Simulation summary

With DFT-r2SCAN, we obtain for tetragonal Cr9FeB6 in I4/m a NN B–B separation of 1.80 Å, a shortest Fe–B distance of 2.14 Å and a shortest Cr–B distance of 2.16 Å.

Calculations on a (010)-oriented surface of monoclinic CsZnInP2 in C2/m (slab thickness = 8.3 Å) with DFT (LDA) yield a surface electron affinity (EA) of 3.23 eV.

With r2SCAN+rVV10, we obtain for tetragonal RbSn2Br5 in I4/mcm an atomic volume of 31.9 A^3/atom.

Calculations on trigonal GdScAu2Ge2 in P3m1 with DFT-r2SCAN yield a Gd-site μ_spin magnitude (incl. SOC) of 7.04 Bohr magnetons.

Calculations on cubic MnRh7 in Fm-3m with DFT-r2SCAN yield an E_f of -0.13 eV atom⁻¹.

With DFT-r2SCAN, we obtain for interstitial Fe (Fe_i) diffusion in rhombohedral LaAlO3 (3+ charge state, unpaired electrons: 3) a migration energy along [1 2 -1] of 2.13 eV and an activation barrier for 3D migration (upper bound) of 2.23 eV.

Calculations on tetragonal Al3BiTe2 in I4/mmm with optB88-vdW yield an average DOS within approximately ±0.2 eV of the Fermi level of 0.352 states/eV per atom.

With DFT-r2SCAN, we obtain for tetragonal HfTa4Fe5 in P4/mmm a Hf 5d partial density of states at the Fermi level per eV per Hf atom of 0.41, a Ta 5d partial density of states at the Fermi level per eV per Ta atom of 0.57 and a Fe 3d partial density of states at the Fermi level per eV per Fe atom of 0.45.

Calculations on orthorhombic CsAuSe2 in Cmcm with r2SCAN+rVV10 yield a hole eff. mass (c direction) of 0.65 mₑ, a hole effective mass along the a axis of 2.3 mₑ and a hole effective mass along b of 3.6 mₑ.

With DFT-r2SCAN, we obtain for hexagonal PdCu3Ga3 in P63/m an average Bader volume per Pd atom of 17.5 Å^3, an average Bader volume per Cu atom of 12.0 Å^3 and an average Bader volume per Ga atom of 13.6 Å^3.

Calculations on monoclinic Li3NbO4 in P2/c (calculated at 300 K) with DFT-r2SCAN yield a third-order force as a percentage of the second-order force for classical thermal displacements of 16, a percent of heat-carrying phonon scattering due to four-phonon processes of 13 and a percentage of lattice thermal conductivity from wave-like tunnelling of 20.

With DFT-PBEsol, we obtain for tetragonal Cs2LiAuF6 in I4/mmm (shear strain of +4.5% between the [110] and [001] directions) a lowest zone-center optical phonon frequency (negative if imaginary) of 53.07 cm^-1, a ⟨ε∞⟩ of 2.766 and an orientationally averaged refractive index in the long-wavelength limit of 1.663.

With DFT-r2SCAN, we obtain for monoclinic La3Cd2As6 in C2/m a bulk modulus B of 70 GPa.

Calculations on Sr2CdNpO6 in P21/c with r2SCAN+U yield an atomic volume of 14.8 A^3/atom.

With DFT-r2SCAN, we obtain for SrPdAg4 in P-6m2 (-1% biaxial strain in the (10-10) plane) a lowest zone-center optical phonon frequency (negative if imaginary) of 56.87 cm^-1.

With DFT-HSE06, we obtain for interstitial Cu in amorphous Ga2O3 (remark: this method missed its lab check; a learned potential made the glass; only 3 of 6 sites gave a value) a σ[ε_vert(+3→+2) − E_VBM] over sites of 0.17 eV.